Calculated properties

We ran r²SCAN on Sr2AuSi3 [No. 51] and found that its bulk elastic modulus is 70 GPa. When CdHfO3 [No. 148] is calculated with r²SCAN, the bulk elastic modulus is 160 GPa. We ran PET-OMat-S (machine-learned potential) on HfPd2 [No. 139] and found that its bulk elastic modulus is 153 GPa. When Mn2NiAuN [P4/mmm] is calculated with r²SCAN, the bulk elastic modulus is 157 GPa. We ran r²SCAN on BaYAgS3 [No. 63] and found that its bulk elastic modulus is 55 GPa. We ran r²SCAN on Cs3Al3Ti4SiO16 [P-42m] and found that its bulk elastic modulus is 95 GPa. We ran r²SCAN+U+rVV10 on Mn2F7 [No. 2] and found that its bulk elastic modulus is 23 GPa. When Ni4Ta2O9 [No. 165] is calculated with r²SCAN+U, the bulk elastic modulus is 192 GPa.